Simulation summary

[DFT (PBEsol)] orthorhombic SrPb₂Hf₃O₉ (space group Cmmm): unit cell volume (30 atoms) = 417.6 Å³
[HSEsol] orthorhombic Pb₅Si₂C (space group Cmm2): cell volume (Z = 2) = 413.4 Å³
[r2SCAN meta-GGA] tetragonal WCo₄GeB₂ (space group I4/mcm): volume of the unit cell = 349.1 Å³, number of atoms in the cell = 32
[r2SCAN meta-GGA] monoclinic Mn₅Co₂ (space group C2/c): unit cell volume (Z = 4) = 285.9 Å³
[r2SCAN meta-GGA] trigonal Au₁₀Ga₂Al₃₃N₃₅ (space group P3m1): unit cell volume (80 atoms) = 914.4 Å³
[r2SCAN meta-GGA] orthorhombic Ca₂AgIn₅ (space group Cmcm): cell volume V (32 atoms) = 849.6 Å³
[r2SCAN meta-GGA] cubic Laves phase PuNi₂ (space group Fd-3m): volume of the conventional unit cell = 356.6 Å³, number of formula units Z = 8
[r2SCAN+rVV10] tetragonal Li₂AgAsSe₄ (space group I-4): cell volume V = 389.3 Å³, number of atoms in the cell = 16